Formula & Symmetry & Method & Remark & Enthalpy of formation [eV/atom] \\
\hline
C32H24N6O2 & P-1 & r2SCAN+rVV10 & - & -0.02 \\
rhombohedral RbCO₃ & R3̄c & TM & - & -1.36 \\
triclinic C₁₂H₁₀N₂Te₂ & P1 & LDA & doubtful: it includes the strain energy of another functional's geometry & 0.09 \\
PtAgGa6 & P-6m2 & PET-OMAD-S (machine-learned potential) & doubtful: it relaxed to a cell whose proportions differ from the given one's by over 8% & -0.06 \\